First-principles data

Ni₃Pt in I4/mmm
functional: PBEsol+DMFT
electronic heat capacity coefficient γ: 47.48 mJ/(mol K²)

La₂Rh₅Ga₄ in Fmmm
functional: r2SCAN
energy above hull: 35 meV/atom
cohesive energy: 5.07 eV/atom
states at Fermi level: 0.41 per eV per atom
unenhanced Sommerfeld coefficient: 10.6 mJ/(mol K²)
density: 8.70 g/cm³

ZrTi₂Si₂ in P4/mbm
functional: PBEsol+DMFT
electronic heat capacity coefficient γ: 10.875 mJ/(mol K²)

MnZr(BO₃)₂ in R3̄
functional: r²SCAN+U
vibrational entropy (50 K): 6 J/(mol K)
vibrational entropy (100 K): 33 J/(mol K)
vibrational entropy (200 K): 97 J/(mol K)
vibrational entropy (298 K): 153 J/(mol K)
vibrational entropy (600 K): 285 J/(mol K)
vibrational entropy (1000 K): 399 J/(mol K)